{"formula": "Cd₂SnSe₄", "sg": "No. 74", "xc": "r²SCAN+rVV10", "density ρ [g/cm^3]": 5.92, "energy above the lowest-energy combination of other phases [meV/atom]": 51, "cohesive energy (E_coh) [eV/atom]": 2.97, "N(EF) [per eV per atom]": 0.02}
{"formula": "a-Co₀.₃₇Fe₀.₃Nb₀.₁₁P₀.₂₂", "xc": "r²SCAN", "remark": "a learned potential made the glass", "density ρ [g/cm^3]": 7.68}
{"formula": "amorphous Fe42Co34B24", "xc": "r²SCAN", "remark": "a learned potential made the glass", "density ρ [g/cm^3]": 7.700, "average coordination number Z": 12.225, "average bond distance [Å]": 2.428, "E_form [eV/atom]": -0.013}
{"formula": "cesium bisulfide", "sg": "No. 11", "xc": "HSE06", "density ρ [g/cm^3]": 2.880, "average nearest-neighbor distance [Å]": 1.980, "lattice parameter a [Å]": 4.925, "lattice parameter b [Å]": 5.405, "lattice constant c [Å]": 7.325, "conventional-cell β [degrees]": 101.0}
{"formula": "La₂Au₄Ge₃Sb", "sg": "No. 115", "xc": "r²SCAN", "density ρ [g/cm^3]": 10.5}
{"formula": "Ca₃Zr₂O₇", "sg": "No. 36", "xc": "r²SCAN+rVV10", "density ρ [g/cm^3]": 4.29, "energy above the lowest-energy combination of other phases [meV/atom]": 27, "cohesive energy (E_coh) [eV/atom]": 6.78}
{"formula": "K2W2O7", "sg": "Cmc21", "xc": "r²SCAN", "density ρ [g/cm^3]": 5.65, "energy above the lowest-energy combination of other phases [meV/atom]": 6, "cohesive energy (E_coh) [eV/atom]": 5.80}
{"formula": "NbWO₅", "sg": "No. 15", "xc": "r²SCAN+U", "density ρ [g/cm^3]": 6.91}